Computed values

| crystal | space group | method | remark | result |
|---|---|---|---|---|
| TiNb3Al8 | P4/mmm | r²SCAN | the magnetic order is undecided | total magnetic moment 0.2 μB/formula unit |
| calcium vanadium manganese phosphide (CaVMnP2) | I-4m2, No. 119 | PBEsol | - | net magnetic moment 1.59 μB/formula unit |
| lanthanum manganese oxide (LaMn2O6) | P-31m, No. 162 | r2SCAN+U | - | magnetic moment 5.00 μB per formula unit |
| copper tin iodide (Cu19Sn20I) | R-3m, No. 166 | r2SCAN+rVV10 | - | total magnetic moment 0.00 μB per formula unit |
| orthorhombic LiCuVO4 | - | PBE0 | in its own antiferromagnetic order | magnetic moment per formula unit 0.00 μB |
| CaWF6 | R-3 | r2SCAN+U | - | net moment 2.0 μB/formula unit |
| PO2 | P2_1/m, No. 11 | r2SCAN+rVV10 | - | net magnetic moment 0.00 μB/formula unit |
| iron rhodium oxide (FeRhO3) | R-3, No. 148 | r2SCAN+U | - | total magnetic moment 0.00 μB per formula unit |